Q: What does WC give for CoSn in Pm-3m, #221 (remark: another spin order may be lower)?
A: The total magnetic moment per formula unit is 0.60 μB.

Q: What does r²SCAN+D4 give for (NO2)BrF6 in P2/m?
A: The net magnetic moment is 0.00 μB per formula unit.

Task: estimate the DFT (r2SCAN) result for Mo2N in I41/amd.
Answer: total magnetic moment per formula unit 0.00 μ_B

Q: What does DFT (r2SCAN) give for CaAl2Se4 in Cccm, #66?
A: The magnetic moment is 0.00 μB per formula unit.

Q: What does DFT (PBE) give for Cs2PtI6 in Fm-3m, #225?
A: The net moment per formula unit is 0.00 μB.

Task: estimate the DFT (LDA) result for NiAgPd2Au2 in P3m1, #156.
Answer: net moment per formula unit 0.26 μB

Task: estimate the DFT (PBEsol) result for V6Co5Ir in Immm, #71 (remark: another spin order may be lower).
Answer: total magnetic moment per formula unit 10.60 μB

Task: estimate the DFT (PBE) result for NdY in R-3m, #166 (remark: not the ground state).
Answer: magnetic moment 3.92 μB per formula unit

Task: estimate the DFT (r2SCAN) result for ThCo in R-3m, #166.
Answer: net moment 0.00 μB/formula unit

Task: estimate the DFT (PBEsol) result for LiTlMoF6 in P312 (remark: another spin order may be lower).
Answer: net moment per formula unit 2.00 μB

Task: estimate the DFT (r2SCAN) result for ScNbNi6 in P63/mmc.
Answer: total magnetic moment per formula unit 0.00 μ_B

Task: estimate the rMS-RPBEl result for Fe3NiSi4 in R3, #146.
Answer: net magnetic moment 2.02 μB per formula unit

Task: estimate the r²SCAN+rVV10 result for BaNiS2 in P4/nmm.
Answer: net moment 0.00 μB/formula unit

Q: What does r²SCAN+rVV10 give for Hg3BeSe4 in I-42m, #121?
A: The net moment per formula unit is 0.00 μB.

Task: estimate the DFT (r2SCAN) result for VTe5 in Cmcm, #63.
Answer: magnetic moment per formula unit 0.00 μB

Task: estimate the DFT (r2SCAN) result for α-PdCl2.
Answer: net magnetic moment 0.00 μB/formula unit

Q: What does DFT (r2SCAN) give for CuRuO3 in Imm2, #44?
A: The magnetic moment is 1.5 μB/formula unit.

Task: estimate the DFT (r2SCAN) result for Ag2Zn2GeSiTe6 in P21.
Answer: magnetic moment 0.00 μB per formula unit

Q: What does r²SCAN+D4 give for Y4As3 in R-3m, #166?
A: The magnetic moment is 0.00 μB/formula unit.

Task: estimate the DFT (r2SCAN) result for Ba4Bi2Cu2O9 in Pmmm, #47 (remark: the magnetic order is undecided).
Answer: total spin moment 0.00 μB/formula unit

Task: estimate the r²SCAN+rVV10 result for MgAg4Bi2 in R-3m, #166.
Answer: total magnetic moment 0.00 μB/formula unit

Task: estimate the vdW-DF-cx result for Na2IrF6 in P-31m, #162 (remark: other calculations of this phase find no net moment).
Answer: net magnetic moment 1.00 μB/formula unit

Q: What does DFT (r2SCAN) give for MgMnBi2S4Br2 in C2/m, #12 (remark: not the ground state)?
A: The net moment is 5.0 μB/formula unit.

Q: What does r²SCAN+rVV10 give for Lu3SnC in Pm-3m?
A: The net moment per formula unit is 0.00 μB.

Q: What does r²SCAN+U+rVV10 give for KVCl3 in Pnma?
A: The magnetic moment per formula unit is 0.00 μB.

Q: What does DFT (r2SCAN) give for CoRhBr6 in R-3 (remark: another spin order may be lower)?
A: The magnetic moment is 3.97 μB/formula unit.

Task: estimate the r²SCAN+U+rVV10 result for TiW2O7 in Pbam.
Answer: net magnetic moment 0.00 μB/formula unit

Q: What does HSE06+D3 give for TaOF2 in Cmmm?
A: The net moment is 0.00 μB/formula unit.

Q: What does DFT (PBEsol) give for PtPd3Mn4 in I4/mmm, #139?
A: The magnetic moment is 0.00 μB per formula unit.

Q: What does DFT (r2SCAN) give for Gd2CuTiO6 in P21/m, #11?
A: The magnetic moment per formula unit is 0.00 μB.

Task: estimate the r²SCAN+rVV10 result for PbMo3S6 in P-6m2, #187.
Answer: total magnetic moment 0.00 μB/formula unit

Q: What does hybrid DFT (HSE06) give for YBO3 in R-3c, #167?
A: The net magnetic moment is 0.00 μB per formula unit.